sphalerite (SZn); r2SCAN meta-GGA; unit cell volume (Z = 4): 156.7 Å³
Ca4Ni3In16 (P4/mmm); r2SCAN meta-GGA; volume of the conventional unit cell: 534.5 Å³; number of formula units Z: 1
calcite-type CO<sub>3</sub>Zn; DFT (PBE); unit cell volume (hexagonal axes, 30 atoms): 294.1 Å³
wurtzite GaSb (P63mc); r2SCAN meta-GGA; unit cell volume (4 atoms): 114.9 Å³
AgCs<sub>2</sub>MnS<sub>4</sub> (I-4); DFT (PBE); unit cell volume: 486.7 Å³; number of atoms in the cell: 16
O<sub>6</sub>Sr<sub>3</sub>W (C2/m); HSE06 hybrid DFT; cell volume: 298.4 Å³; number of atoms in the cell: 20; volume per atom: 14.92 Å³
Pd2MnNiO4 (C2/m); DFT (PBE); unit cell volume: 179.7 Å³; number of atoms in the cell: 16; volume per atom: 11.23 Å³
Ba<sub>2</sub>InPt<sub>4</sub>Sn (P-3m1); DFT (PBEsol); conventional cell volume (Z = 1): 201.1 Å³
pyrite-type S<sub>2</sub>Zn; revTPSS; volume of the conventional unit cell: 209.9 Å³; number of formula units Z: 4; volume per atom: 17.49 Å³
HfNb<sub>3</sub>S<sub>6</sub> (R-3); MACE-MPA-0 (machine-learned potential); unit cell volume (hexagonal axes): 1291 Å³; number of atoms in the cell: 60
CaYZn2Ga2 (P-3m1); DFT (PBEsol); volume of the unit cell (6 atoms): 121.5 Å³
AsKSn (P6<sub>3</sub>mc); r2SCAN+rVV10; unit cell volume: 188.1 Å³; number of atoms in the cell: 6
ZrTa2N (P4/nmm); PET-OMAD-S (machine-learned potential); volume of the unit cell: 120.2 Å³; number of atoms in the cell: 8; volume per atom: 15.03 Å³
F<sub>23</sub>InK<sub>8</sub>Mg<sub>7</sub>O (P4mm); r2SCAN+rVV10; unit-cell volume: 510.4 Å³; number of formula units Z: 1; volume per atom: 12.76 Å³
AgAlSe<sub>2</sub> (P4<sub>2</sub>/m); vdW-DF2; unit cell volume (Z = 2): 270.3 Å³
C13H10N4O5 (C2); r2SCAN+D3(BJ); cell volume (Z = 2): 609.1 Å³; volume per atom: 9.518 Å³
Ga<sub>3</sub>RuSm<sub>3</sub> (Cmcm); r2SCAN+rVV10; unit cell volume (Z = 4): 618.2 Å³
Cd<sub>3</sub>Zr (Pm-3m); PET-MAD-S 1.6 (machine-learned potential); unit cell volume: 84.22 Å³; number of formula units Z: 1; volume per atom: 21.06 Å³
C<sub>3</sub>SbY<sub>2</sub> (C2/m); r2SCAN+rVV10; cell volume: 2183 Å³; number of formula units Z: 20
AlPtSc (I4mm); r2SCAN meta-GGA; volume of the conventional unit cell (Z = 2): 103.6 Å³
rock-salt FNa; DFT (PBE); cell volume: 103.9 Å³; number of formula units Z: 4
HfIrMo<sub>2</sub>O<sub>8</sub> (C2/m); DFT (PBE); unit cell volume (Z = 2): 281.7 Å³; volume per atom: 11.74 Å³
Bi<sub>7</sub>Ga<sub>16</sub>MoS<sub>32</sub> (I4); r2SCAN meta-GGA; cell volume V: 2752 Å³; number of formula units Z: 2
Ca<sub>2</sub>La<sub>2</sub>Pd<sub>3</sub> (R-3m); r2SCAN meta-GGA; cell volume V (hexagonal axes, 21 atoms): 554.0 Å³